First-principles data

Task: estimate the PET-OMat-S (machine-learned potential) result for rock salt aluminium phosphide.
Answer: unit cell volume 129.8 Å³, number of formula units Z 4 and volume per atom 16.22 Å³

Q: What does DFT-HSE06 give for zircon-type LuVO4 (I41/amd)?
A: The unit cell volume (24 atoms) is 307.4 Å³ and the volume per atom is 12.81 Å³.

Task: estimate the r2SCAN+rVV10 result for PbMgS2 (P-6m2).
Answer: unit cell volume (Z = 2) 237.0 Å³

Task: estimate the PET-OMat-S (machine-learned potential) result for Hf5Mo4 (P-3m1).
Answer: unit cell volume (9 atoms) 170.6 Å³

Q: What does MS1 give for zinc(II) oxide (F-43m, no. 216)?
A: The unit cell volume is 96.90 Å³ and the number of formula units Z is 4.

Task: estimate the DFT-r2SCAN result for dimanganese arsenide (R-3m, no. 166).
Answer: unit cell volume (hexagonal axes) 293.8 Å³, number of atoms in the cell 18 and volume per atom 16.32 Å³

Q: What does DFT-PBEsol give for the silver copper manganese oxide AgCuMn2O4 (P-6m2, no. 187) (remark: not the ground state)?
A: The unit cell volume (Z = 1) is 93.04 Å³.

Q: What does DFT-r2SCAN give for SnGa2GeP4 (Fmm2, no. 42)?
A: The unit cell volume is 684.3 Å³ and the number of formula units Z is 4.

Task: estimate the DFT-r2SCAN result for calcium lanthanum sulphide (I-42d, no. 122).
Answer: unit cell volume 659.4 Å³ and number of atoms in the cell 28

Q: What does PET-OMAD-S (machine-learned potential) give for magnesium germanium nitride (R3m, no. 160)?
A: The unit cell volume (hexagonal axes, Z = 3) is 143.7 Å³ and the volume per atom is 11.98 Å³.

Q: What does MACE-MPA-0 (machine-learned potential) give for the cobalt nickel silicide Co2NiSi6 (Immm, no. 71)?
A: The unit cell volume is 235.3 Å³ and the number of atoms in the cell is 18.

Task: estimate the DFT-PBEsol result for the scandium indium aluminum nitride Sc4InAlN6 (Cm, no. 8).
Answer: unit cell volume (Z = 2) 263.6 Å³

Q: What does r2SCAN+rVV10 give for the indium telluride In3Te2 (R-3m, no. 166)?
A: The unit cell volume (hexagonal axes, 15 atoms) is 452.1 Å³.

Task: estimate the AM05 result for intermetallic WMo2Ni (I4/mmm, no. 139).
Answer: unit cell volume 113.4 Å³ and number of atoms in the cell 8

Q: What does vdW-DF-cx give for calomel (dimercury dichloride)?
A: The unit cell volume (8 atoms) is 216.6 Å³ and the volume per atom is 27.07 Å³.

Q: What does DFT-r2SCAN give for Pb2Ti12W6N21 (P-3)?
A: The unit cell volume is 469.4 Å³ and the number of formula units Z is 1.